Calculations on BaSb2O4 in P-1 with DFT (r2SCAN) yield a calculated smallest valence-to-conduction band separation at the same k-point of 2.46 eV. With hybrid DFT (HSE06), we obtain for Sr2CrNbO6 in Fm-3m a calculated smallest valence-to-conduction band separation at the same k-point of 3.64 eV and a density ρ of 5.68 g cm⁻³. Calculations on NaTiVO5 in Cc with hybrid DFT (HSE06) yield a calculated smallest valence-to-conduction band separation at the same k-point of 4.13 eV. With hybrid DFT (HSE06), we obtain for CsAgSe in I4/mmm a calculated smallest valence-to-conduction band separation at the same k-point of 2.50 eV, a density ρ of 3.82 g cm⁻³ and a decomposition energy (negative if stable) of -35 meV/atom. Calculations on BaMgAsH in P4/nmm with hybrid DFT (HSE06) yield a calculated smallest valence-to-conduction band separation at the same k-point of 2.10 eV. With PBE+D3, we obtain for SbBrF2 in C2 a calculated smallest valence-to-conduction band separation at the same k-point of 3.44 eV. With r2SCAN+U, we obtain for VSiF6 in P-31c a calculated smallest valence-to-conduction band separation at the same k-point of 3.75 eV. Calculations on GeCl2 in C2/c with rev-vdW-DF2 yield a calculated smallest valence-to-conduction band separation at the same k-point of 2.12 eV.